## amorphous SiCaOx (Si:Ca = 66:34)
r2SCAN+rVV10 results
remark: a learned potential made the glass
vibrational entropy at 300 K: 1.96 k_B per atom
ZPE: 91.8 meV atom⁻¹

## amorphous hafnium tantalum oxide (Ta/(Hf+Ta) = 0.2)
r2SCAN+rVV10 results
remark: a learned potential made the glass
vibrational entropy at 300 K: 2.45 k_B per atom
ZPE: 68.4 meV atom⁻¹

## amorphous Fe72P12B11W5
DFT-r2SCAN results
remark: a learned potential made the glass
vibrational entropy at 300 K: 3.20 k_B per atom
ZPE: 44.9 meV atom⁻¹

## amorphous SiAsTe (atomic ratio Si:As:Te = 50:20:30)
r2SCAN+rVV10 results
remark: a learned potential made the glass
vibrational entropy at 300 K: 3.91 k_B per atom
ZPE: 40.7 meV atom⁻¹

## amorphous Si–Te–S (15 at.% Si, 50 at.% Te and 35 at.% S)
r2SCAN+rVV10 results
remark: a learned potential made the glass; the alloy has partly unmixed
vibrational entropy at 300 K: 4.75 k_B per atom
ZPE: 34.7 meV atom⁻¹

## amorphous Hf46Si36Zr18 oxide
r2SCAN+rVV10 results
remark: a learned potential made the glass
vibrational entropy at 300 K: 2.15 k_B per atom
ZPE: 80.7 meV atom⁻¹

## amorphous TaBiZnTiOx (Ta:Bi:Zn:Ti = 58:25:9:8)
r2SCAN+rVV10 results
remark: a learned potential made the glass
vibrational entropy at 300 K: 2.69 k_B per atom
ZPE: 66.4 meV atom⁻¹

## amorphous B₀.₄₂₁C₀.₂₇₄N₀.₃₀₅:H (5 at.% H, ρ = 2.965 g/cm³)
r2SCAN+rVV10 results
remark: a learned potential made the glass; the glass is under strong stress
vibrational entropy at 300 K: 0.607 k_B per atom
ZPE: 160 meV atom⁻¹

## amorphous (In₀.₉₅Ga₀.₀₅)₂O₃
r2SCAN+rVV10 results
remark: a learned potential made the glass
vibrational entropy at 300 K: 2.73 k_B per atom
ZPE: 60.0 meV atom⁻¹

## amorphous Ge–As–Se (11 at.% Ge, 19 at.% As and 70 at.% Se)
r2SCAN+rVV10 results
remark: a learned potential made the glass
vibrational entropy at 300 K: 5.02 k_B per atom
ZPE: 26.9 meV atom⁻¹

## amorphous Si-Al-Mg-B-O-N (cation ratio Si:Al:Mg:B = 33:28:23:16, N/(N+O) = 0.47)
r2SCAN+rVV10 results
remark: a learned potential made the glass
vibrational entropy at 300 K: 1.49 k_B per atom
ZPE: 102 meV atom⁻¹

## amorphous Si76Ca24 oxynitride with 18% N
r2SCAN+rVV10 results
remark: a learned potential made the glass
vibrational entropy at 300 K: 1.77 k_B per atom
ZPE: 97.1 meV atom⁻¹

## amorphous Ni75P25
DFT-r2SCAN results
remark: a learned potential made the glass
vibrational entropy at 300 K: 3.43 k_B per atom
ZPE: 41.0 meV atom⁻¹

## amorphous Fe–Co–B (70 at.% Fe, 5 at.% Co and 25 at.% B)
DFT-r2SCAN results
remark: a learned potential made the glass
vibrational entropy at 300 K: 2.86 k_B per atom
ZPE: 52.3 meV atom⁻¹

## amorphous indium aluminum tin oxide (Al/(In+Al+Sn) = 0.11, Sn/(In+Al+Sn) = 0.09)
r2SCAN+rVV10 results
remark: a learned potential made the glass
vibrational entropy at 300 K: 2.55 k_B per atom
ZPE: 63.9 meV atom⁻¹

## amorphous Ge29Se46S25
r2SCAN+rVV10 results
remark: a learned potential made the glass
vibrational entropy at 300 K: 4.41 k_B per atom
ZPE: 33.8 meV atom⁻¹